| crystal | space group | system | method | remark | result |
|---|---|---|---|---|---|
| MgCdZn2TeSe3 | Cm | - | DFT-r2SCAN | - | mean electron effective mass 0.14 electron masses |
| K2CdSn | No. 63 | - | r2SCAN0 | - | computed widest gap near the Fermi level 0.970 eV; computed gap between filled and empty levels 0.970 eV |
| Hf4TlInC2 | P-6m2 | - | DFT-r2SCAN | - | resistivity times mean free path along worst axis 84.4 ×10⁻¹⁶ Ω m² |
| Cr(SH)S | Pnma | - | r2SCAN shifted to the HSE06 gap | - | refractive index at long wavelengths 2.80; electronic permittivity 7.82; refractive index at 589 nm 3.35; birefringence at long wavelengths 0.111; birefringence at 589 nm 0.113; onset of direct absorption at 1 per μm 1.92 eV |
| PtCuZnAl | No. 216 | - | DFT-r2SCAN | - | wavelength (dip in reflectance) 500 nm; reflectance (dip in reflectance) 26 % |
| LaPtCu2 | No. 160 | - | DFT-HSE06 | - | lowest optical phonon at the zone centre (negative if imaginary) 74.37 cm⁻¹ |
| CoNiV2Sb4 | No. 164 | - | DFT-r2SCAN | - | volume 18.2 Å³ per atom |
| BaLa5Sn3 | No. 193 | - | DFT-r2SCAN | - | plasma frequency 2.22 eV; rms Fermi velocity 2.98 ×10⁵ m/s; resistivity times mean free path 32.3 ×10⁻¹⁶ Ω m²; lowest plasma frequency 1.60 eV; highest plasma frequency 3.12 eV; resistivity times mean free path along best axis 17.1 ×10⁻¹⁶ Ω m² |
| PtGeSe | No. 29 | vacant Pt site (VPt), defect formation energy minimized over growth conditions | r2SCAN with HSE06 band edges | further charges may be stable | formation energy with Fermi level at valence band top (charge +4) 2.61 eV; formation energy with Fermi level at valence band top (charge +3) 2.10 eV; formation energy with Fermi level at valence band top (charge +2) 1.76 eV; formation energy with Fermi level at valence band top (charge +1) 2.21 eV; formation energy with Fermi level at valence band top (charge 0) 2.54 eV; formation energy with Fermi level at valence band top (charge -2) 4.43 eV |
| La2Cu2Se5 | No. 84 | - | DFT-HSE06 | - | density of states within about 0.4 eV of the Fermi level 0.259 states/eV per atom |
| CrP2S7 | No. 5 | - | r2SCAN+rVV10 | - | site moments (Cr) 2.41 μB |
| Fdd2 Sr3P4(110) on Pnma CaZrO3(010) | - | - | r2SCAN+rVV10 with HSE06 band edges | - | valence offset (film less substrate) 3.06 eV; conduction offset (film less substrate) -1.07 eV |
| LaYPt2B2N2 | No. 99 | - | rev-vdW-DF2 | - | density of states within about 0.2 eV of the Fermi level 0.269 states/eV per atom |
| Lu2Ir3Si | R-3m | - | DFT-r2SCAN | - | mean energy of a set of vacancies 1.72 eV |
| TiTa3C4 | No. 139 | spin-orbit: if heavy | the Boltzmann equation for a metal (r2SCAN, scaled by Ziman's formula, with PBEsol's spin-orbit correction) | - | phonon-limited resistivity at 77 K by Ziman's formula in r2SCAN, with any correction for spin-orbit coupling 2.32 μΩ cm |
| TiAu2Cu | P4/mmm | - | DFT-HSE06 | - | density of states within about 0.2 eV of the Fermi level 0.349 states/eV per atom; spin polarisation near the Fermi level 20.70 %; largest spin moment on one atom 0.893 μB |